With PBEsol+DMFT, we obtain for tetragonal NbRuCu [I4mm] an electronic heat capacity coefficient γ of 6.339 mJ/(mol K²).

Calculations on AgNi2VS4 [P-42m] (+1% biaxial strain in the (001) plane) with PBEsol+DMFT yield an electronic heat capacity coefficient γ of 64.376 mJ/(mol K²).